{"formula": "PtCo2Si2", "sg": "P4/mbm, #127", "xc": "MACE-MPA-0 (machine-learned potential)", "bulk modulus B0 [GPa]": 234}
{"formula": "CsAlS2", "sg": "C2/c, #15", "xc": "r2SCAN+rVV10", "bulk modulus B0 [GPa]": 20}
{"formula": "Co2SiO4", "sg": "Pnma", "xc": "r2SCAN meta-GGA", "bulk modulus B0 [GPa]": 152, "observed": "bulk modulus = 148.2 GPa (olivine, single crystal, 298 K, adiabatic, Hill average of single-crystal constants, resonance)"}
{"formula": "Sr2AlO3F", "sg": "P4/nmm", "xc": "r2SCAN meta-GGA", "bulk modulus B0 [GPa]": 118}
{"formula": "In5Zn", "sg": "C2/m, #12", "xc": "DFT (PBEsol)", "bulk modulus B0 [GPa]": 46}
{"formula": "CaLaFeCrO6", "sg": "Pc", "xc": "r2SCAN+U", "bulk modulus B0 [GPa]": 186}
{"formula": "C13H14O5", "sg": "P21, #4", "xc": "r2SCAN+rVV10", "bulk modulus B0 [GPa]": 15}
{"formula": "Mo2IrRh", "sg": "I4/mmm", "xc": "DFT (PBEsol)", "bulk modulus B0 [GPa]": 319}
{"formula": "BaMg2Ga4", "sg": "Immm, #71", "xc": "r2SCAN meta-GGA", "bulk modulus B0 [GPa]": 46}
{"formula": "LaYRuCu", "sg": "F-43m, #216", "xc": "r2SCAN meta-GGA", "bulk modulus B0 [GPa]": 86}
{"formula": "LiTi5O8", "sg": "C2/m", "xc": "r2SCAN meta-GGA", "bulk modulus B0 [GPa]": 109}
{"formula": "Ba3In2Ge4", "sg": "P31m, #157", "xc": "r2SCAN meta-GGA", "bulk modulus B0 [GPa]": 42}
{"formula": "NbZn12", "sg": "I4/mmm, #139", "xc": "r2SCAN meta-GGA", "bulk modulus B0 [GPa]": 113}
{"formula": "Li2W4O8I3Br7", "sg": "P-1, #2", "xc": "r2SCAN+rVV10", "bulk modulus B0 [GPa]": 33}
{"formula": "BaCaZn2Ge2", "sg": "P-3m1", "case": "no spin", "xc": "r2SCAN meta-GGA", "bulk modulus B0 [GPa]": 50}
{"formula": "W3MoSe6S2", "sg": "P3m1, #156", "xc": "r2SCAN+rVV10", "bulk modulus B0 [GPa]": 54}
{"formula": "ScCu5", "sg": "F-43m, #216", "xc": "DFT (PBEsol)", "bulk modulus B0 [GPa]": 140}
{"formula": "Ag3Au2In2", "sg": "C2/m, #12", "xc": "r2SCAN meta-GGA", "bulk modulus B0 [GPa]": 94}
{"formula": "BaIrGe3", "sg": "I4mm", "xc": "r2SCAN meta-GGA", "bulk modulus B0 [GPa]": 90}
{"formula": "SrMgAg2Zn2", "sg": "P-3m1, #164", "xc": "DFT (PBEsol)", "bulk modulus B0 [GPa]": 54}
{"formula": "CeRu3B2", "sg": "P6/mmm", "xc": "r2SCAN meta-GGA", "bulk modulus B0 [GPa]": 240}
{"formula": "Sc3Sb2Te", "sg": "P-3m1, #164", "xc": "HSE06 hybrid DFT", "bulk modulus B0 [GPa]": 70}
{"formula": "BaMnIrO6", "sg": "P312", "xc": "r2SCAN+U", "bulk modulus B0 [GPa]": 102}
{"formula": "CaCu3Se3", "sg": "R-3", "xc": "r2SCAN meta-GGA", "bulk modulus B0 [GPa]": 56}
{"formula": "ZrWSi", "sg": "Pnma, #62", "xc": "r2SCAN meta-GGA", "bulk modulus B0 [GPa]": 200}
{"formula": "NbOF3", "sg": "Aem2, #39", "xc": "r2SCAN+rVV10", "bulk modulus B0 [GPa]": 54}
{"formula": "Y2NiIr3Si4", "sg": "P-4m2", "xc": "r2SCAN meta-GGA", "bulk modulus B0 [GPa]": 177}
{"formula": "Sc16MgCo24Ir7", "sg": "C2/m, #12", "xc": "r2SCAN meta-GGA", "bulk modulus B0 [GPa]": 149}
{"formula": "Sc2FeNiC", "sg": "P4/mmm, #123", "xc": "r2SCAN meta-GGA", "bulk modulus B0 [GPa]": 123}
{"formula": "Ba4SrSn5O15", "sg": "R-3m, #166", "xc": "r2SCAN meta-GGA", "bulk modulus B0 [GPa]": 160}
{"formula": "RbW3Cl9", "sg": "P-3, #147", "xc": "r2SCAN+U", "bulk modulus B0 [GPa]": 8}
{"formula": "CrPt6Sb", "sg": "P4/mmm", "xc": "r2SCAN meta-GGA", "bulk modulus B0 [GPa]": 220}